Calculated properties

Formula & Symmetry & Theory & Remark & Result \\
\hline
Sr$_2$Ag$_2$TeSF$_2$ & P4mm, No. 99 & r²SCAN & signs depend on the cell's orientation & piezoelectric modulus d$_{15}$ 1.6 pC/N; piezoelectric modulus d$_{31}$ -0.2 pC/N; piezoelectric modulus d$_{33}$ 0.9 pC/N \\
copper metaborate CuB2O4 & - & r²SCAN & - & root-mean-square displacement of Cu along one axis at 298 K 0.064 Å; root-mean-square displacement of B along one axis at 298 K 0.058 Å; root-mean-square displacement of O along one axis at 298 K 0.062 Å \\